DFT results

SiBiSe3 in P-31m by HSE06+D3 -> unit-cell volume 280.1 Å³, number of formula units Z 2